DFT results

With r2SCAN, we obtain for Ba3P4 (space group Fdd2) a total magnetic moment of 0.00 μB/formula unit.

Calculations on Ni$_{7}$Na$_{2}$O$_{14}$ (space group P$\bar{1}$, no. 2) with r2SCAN+U yield a total magnetic moment of 0.00 μB/formula unit.

With r2SCAN, we obtain for BiYSr$_{2}$O$_{6}$ (space group Pn$\bar{3}$, no. 201) a total magnetic moment of 0.00 μB/formula unit.

Calculations on Au$_{2}$V (space group Cmcm, no. 63) with PBE0 (remark: in its own antiferromagnetic order) yield a total magnetic moment of 0.00 μB/formula unit.